Computed values

At the MACE-MPA-0 (machine-learned potential) level, Mn2Al2PbSn [P4mm] shows a cell volume V (Z = 1) of 110.2 Å³.
At the DFT (r2SCAN) level, KNaGdTaO5 [P4/nmm] shows a cell volume V of 263.7 Å³ and a number of formula units Z of 2.
According to DFT (LDA), NbPt [Pmma, no. 51] has a cell volume V of 62.66 Å³, a number of atoms in the cell of 4 and a volume per atom of 15.67 Å³.
According to DFT (LDA), CaAgAl4 [F-43m, no. 216] has a cell volume V (Z = 4) of 447.3 Å³.
At the DFT (r2SCAN) level, Zn2Al [C2/c, no. 15] shows a cell volume V (12 atoms) of 184.1 Å³.
According to PET-OMat-S (machine-learned potential), BaPd2P4 [I4/mmm, no. 139] has a cell volume V (14 atoms) of 283.3 Å³.
According to SevenNet-0 (machine-learned potential), NbSi7C8 [P3m1, no. 156] has a cell volume V (16 atoms) of 174.8 Å³.
At the DFT (PBEsol) level, HgTe [P6_3mc, no. 186] shows a cell volume V (12 atoms) of 415.5 Å³.